DFT results

When RbRh2P2 [P4/nmm] is calculated with r2SCAN+rVV10, the atomic volume is 20.8 Å^3/atom. We ran GGA-PBE on LaMn2Al2B [P4/mmm, No. 123] and found that its modulus of elasticity in shear is 82 GPa and its Young's modulus E is 197 GPa. We ran HSE on rubidium tetraselenotungstate [Pnma, No. 62] and found that its computed bandgap energy is 2.00 eV. When SnGeO4 [P2/c, No. 13] is calculated with r²SCAN, the ρ_calc is 6.77 g/cm^3, the E_hull (compound itself excluded from the hull) is 35 meV/atom and the cohesive energy of the solid is 4.89 eV per atom.